DFT results

crystal	space group	method	per-axis rms displacement of Mg atoms from equilibrium at 0 K [Å]	per-axis rms displacement of P atoms from equilibrium at 0 K [Å]	per-axis rms displacement of Se atoms from equilibrium at 0 K [Å]
Mg2P2Se6	R-3	r2SCAN+rVV10	0.062	0.046	0.045